First-principles data

formula & theory & random phase approximation (RPA) energy difference, PbFCl prototype minus this structure [meV atom⁻¹] & unsigned energy difference vs. the PbFCl-type structure (RPA) [meV atom⁻¹] \\
\hline
half-Heusler ScPtSb & the RPA on a second structure type (on r2SCAN's orbitals) & 306 & 306 \\